Calculated properties

r2SCAN+rVV10 predicts that Bi3Te2Se2 [C2/m, monoclinic] has a unit-cell volume (14 atoms) of 459.6 Å³ and a volume per atom of 32.83 Å³.

LDA predicts that Sr2Au2ZnSi5 [Amm2, orthorhombic] has a unit cell volume of 377.2 Å³, a number of atoms in the cell of 20 and a volume per atom of 18.86 Å³.

r²SCAN gives V4AuC3 [P63/mmc] a volume of the conventional unit cell (Z = 2) of 170.2 Å³.

r²SCAN predicts that Sn2SSe [I41/amd] has a volume of the unit cell of 414.6 Å³ and a number of formula units Z of 4.

r²SCAN predicts that Li2RhSi [F-43m, cubic] has a unit-cell volume (Z = 4) of 195.0 Å³.

LDA gives CsAgO2 [C2/c] a cell volume V of 362.7 Å³, a number of formula units Z of 4 and a volume per atom of 22.67 Å³.

PET-OMAD-S (machine-learned potential) predicts that rock-salt sodium fluoride has a unit cell volume (8 atoms) of 100.4 Å³ and a volume per atom of 12.55 Å³.

r²SCAN predicts that Y2Tc3Al [R-3m] has a cell volume (hexagonal axes) of 332.1 Å³ and a number of atoms in the cell of 18.

PET-OMAD-S (machine-learned potential) gives ordered Zr0.5Ti0.5C [P-6m2, hexagonal] a unit cell volume of 45.04 Å³ and a number of atoms in the cell of 4.

SevenNet-l3i5 (machine-learned potential) gives Co6Al [R-3, rhombohedral] a conventional cell volume (hexagonal axes, Z = 3) of 238.4 Å³ and a volume per atom of 11.35 Å³.

r²SCAN predicts that sinhalite (MgAlBO4) has a volume of the conventional unit cell of 241.4 Å³ and a number of atoms in the cell of 28.

r2SCAN+rVV10 predicts that CsGaSnTe4 [P4/n] has a unit cell volume of 568.4 Å³, a number of atoms in the cell of 14 and a volume per atom of 40.60 Å³.

r²SCAN gives Zr6ZnSn [Fm-3m, cubic] a volume of the conventional unit cell of 683.5 Å³ and a number of formula units Z of 4.

r²SCAN gives TiNbPt3Al3 [Pmm2, orthorhombic] a cell volume of 122.8 Å³, a number of formula units Z of 1 and a volume per atom of 15.35 Å³.

PBEsol gives Cs2Zn3Cd5P2As4 [Fmm2, orthorhombic] a cell volume V of 1578 Å³ and a number of atoms in the cell of 64.

r²SCAN predicts that W2MoCrN4 [P3m1, trigonal] has a unit-cell volume of 153.7 Å³ and a number of atoms in the cell of 16.

PET-OMat-S (machine-learned potential) predicts that cadmium telluride [P63/mmc, hexagonal] has a conventional cell volume of 117.1 Å³ and a number of formula units Z of 2.

LDA gives rock-salt scandium monosulfide [Fm-3m, cubic] a unit cell volume of 132.7 Å³ and a number of formula units Z of 4.

r2SCAN+rVV10 gives Hf5Ag3B [P63/mcm, hexagonal] a conventional cell volume (18 atoms) of 328.5 Å³.

r²SCAN predicts that SmBi3O6 [R-3, rhombohedral] has a unit cell volume (hexagonal axes, Z = 6) of 1070 Å³.

r²SCAN predicts that HfGeO4 [R-3m] has a cell volume V (hexagonal axes) of 903.1 Å³ and a number of formula units Z of 6.

r²SCAN predicts that SrNiPuS3 [Cmcm, orthorhombic] has a volume of the unit cell of 517.0 Å³ and a number of atoms in the cell of 24.

r²SCAN predicts that KTlBiF6 [Pmmm, orthorhombic] has a unit-cell volume of 294.8 Å³, a number of formula units Z of 2 and a volume per atom of 16.38 Å³.

MACE-MPA-0 (machine-learned potential) gives HgZnSiSe2S2 [P-4, tetragonal] a volume of the conventional unit cell (Z = 2) of 344.2 Å³ and a volume per atom of 24.58 Å³.

rev-vdW-DF2 gives VSnSe4 [P2/m, monoclinic] a unit cell volume (6 atoms) of 138.5 Å³ and a volume per atom of 23.09 Å³.

r²SCAN gives KNaCdSe2 [I-4m2, tetragonal] a unit-cell volume (10 atoms) of 283.5 Å³.

PET-MAD-S 1.6 (machine-learned potential) gives ZrCuSi2 [P4/nmm, tetragonal] a unit-cell volume (8 atoms) of 123.9 Å³.

PET-OMat-S (machine-learned potential) predicts that Ta2W2Mo [Cm, monoclinic] has a unit cell volume of 168.0 Å³ and a number of atoms in the cell of 10.

PET-OMat-S (machine-learned potential) predicts that MoGeSi [Cmcm] has a conventional cell volume of 173.3 Å³ and a number of formula units Z of 4.

r²SCAN gives CsCl-type ScAl a unit cell volume (Z = 1) of 38.28 Å³.

BEEF-vdW gives LaLu2NO2 [P-3m1, trigonal] a unit cell volume of 88.70 Å³ and a number of atoms in the cell of 6.

PBE gives NbMoN2 [Imm2, orthorhombic] a unit cell volume (Z = 2) of 84.36 Å³.